Calculated properties

- rhombohedral CdHfN2 in #166, temperature: 600, bands: hse06, carriers: holes, doping: 19: AMSET without the carriers' screening of phonons (r2SCAN's bands fitted to HSE06's, with spin-orbit coupling) Seebeck coefficient calculated with AMSET at 600 K and a hole concentration of 10¹⁹ cm⁻³ 456 μV K⁻¹, AMSET-calculated p-type power factor maximized over carrier concentration at 600 K 25.0 μW/(cm K²), maximum p-type power factor along the best axis at 600 K from AMSET 26.0 μW/(cm K²), p-type power factor anisotropy at 600 K (AMSET, best-axis peak over worst-axis value at the same doping) 1.1, figure of merit zT at 600 K and optimal hole doping, using an assumed value of κ_l 0.88
- tetragonal Ba4BiNSe in #107, temperature: 600, bands: hse06, carriers: holes, doping: 19: AMSET without the carriers' screening of phonons (r2SCAN's bands fitted to HSE06's, with spin-orbit coupling) Seebeck coefficient calculated with AMSET at 600 K and a hole concentration of 10¹⁹ cm⁻³ 312 μV K⁻¹, AMSET-calculated p-type power factor maximized over carrier concentration at 600 K 3.0 μW/(cm K²), maximum p-type power factor along the best axis at 600 K from AMSET 4.4 μW/(cm K²), p-type power factor anisotropy at 600 K (AMSET, best-axis peak over worst-axis value at the same doping) 28.7, figure of merit zT at 600 K and optimal hole doping, using an assumed value of κ_l 0.16